DFT results

formula  space group  system  functional  result
PbIn2F4  I4/mmm  -  r²SCAN+rVV10  electron mass m* in the basal (ab) plane 0.23 m_e; conduction-band effective mass along c 0.70 m_e
HgCdTe2  Pmn21  H in an interstitial position, in the growth regime where the defect forms most readily  r²SCAN+rVV10 with HSE06 band edges  E_form at the VBM (q = +1) 1.05 eV; E_form at the VBM (q = 0) 1.77 eV; E_form at the VBM (q = -1) 2.74 eV
Tl2SeS  Fmmm  -  r²SCAN+rVV10  formation enthalpy -0.35 eV/atom
YFeIrO6  P-31c  -  r²SCAN+U  me* (DOS) 1.4 m_e; conduction band effective density of states Nc at room temperature 4e+19 per cm³; energy separation to the next conduction band of the same spin 0.23 eV; opposite-spin CB edge relative to the overall CB minimum 1.23 eV; hole eff. mass 3.1 m_e; density-of-states mass md* for holes 5.8 m_e
4H-ZnSe  -  -  r2SCAN  elastic stiffness constant C11 108 GPa; elastic stiffness constant C12 48.9 GPa; elastic stiffness constant C13 37.1 GPa; elastic stiffness constant C33 123 GPa; elastic stiffness constant C44 25.4 GPa
Ta2Al  I4/mmm  -  SOGGA  lowest zone-center optical phonon frequency (negative if imaginary) 149.0 cm⁻¹
2H-MoS2  P63/mmc  -  HSE06 + SOC  undoped a-axis Seebeck coefficient at 900 K -186 μV/K; Seebeck coefficient along c at zero doping and T = 900 K 517 μV/K
chalcopyrite MgSiAs2  I-42d  Si antisite on the Mg site  DD-RSH-CAM  charge-state transition level (2+/+) referenced to the VBM 1.10 eV; charge-state transition level (2+/+) under the CBM 0.82 eV; charge-state transition level (+/0) referenced to the VBM 1.36 eV; charge-state transition level (+/0) under the CBM 0.56 eV